Computed values

With DFT-r2SCAN, we obtain for In4Bi2SeS7 in Cm a conventional cell volume of 741.5 Å³ and a number of formula units Z of 2.
With DFT-HSE06, we obtain for CaAu5 in F-43m a volume of the conventional unit cell of 477.4 Å³ and a number of formula units Z of 4.
Calculations on CaLuRu2B4 in Pmc2_1 with DFT-r2SCAN yield a volume of the unit cell of 193.6 Å³, a number of atoms in the cell of 16 and a volume per atom of 12.10 Å³.
With SevenNet-0 (machine-learned potential), we obtain for V7Mo in P4/mmm a conventional cell volume (8 atoms) of 110.1 Å³.
Calculations on Sr2TiSnO6 in Pmm2 with optB86b-vdW yield a volume of the unit cell of 128.6 Å³ and a number of formula units Z of 1.
Calculations on Hf3NiO in Cmcm with DFT-HSE06 yield a conventional cell volume of 310.0 Å³ and a number of atoms in the cell of 20.
With DFT-PBEsol, we obtain for SnGe in R3m a cell volume V (hexagonal axes) of 864.3 Å³ and a number of formula units Z of 15.
Calculations on C2N2Te2 in P2_12_12_1 with PET-OMat-S+D3(BJ) (machine-learned potential) (remark: doubtful: it relaxed to a cell whose proportions differ from the given one's by over 8%) yield a unit cell volume of 563.7 Å³ and a number of atoms in the cell of 24.
Calculations on GdLuSeS in R3m with DFT-r2SCAN yield a unit cell volume (hexagonal axes) of 263.9 Å³ and a number of formula units Z of 3.
With PET-OMat-S (machine-learned potential), we obtain for HfNiGe in F-43m a conventional cell volume of 199.9 Å³ and a number of atoms in the cell of 12.
Calculations on PdSi12As6 in R-3 with DFT-r2SCAN yield a conventional cell volume (hexagonal axes) of 1219 Å³ and a number of formula units Z of 3.
Calculations on ordered SnS0.4Se0.6 in I4/mmm with DFT-r2SCAN yield a unit cell volume of 522.6 Å³ and a number of atoms in the cell of 20.
Calculations on CsAgCl2 in Pa-3 with DFT-r2SCAN yield a conventional cell volume (16 atoms) of 609.6 Å³ and a volume per atom of 38.10 Å³.
Calculations on CoAu3Cu in C2/c with DFT-PBEsol (remark: not the ground state) yield a cell volume V of 293.9 Å³, a number of formula units Z of 4 and a volume per atom of 14.70 Å³.
Calculations on NbCo2Pt in P4/mmm with DFT-r2SCAN yield a conventional cell volume of 52.72 Å³ and a number of atoms in the cell of 4.
Calculations on MgInGa4Se8 in F-43m with DFT-PBEsol yield a cell volume of 1301 Å³ and a number of formula units Z of 4.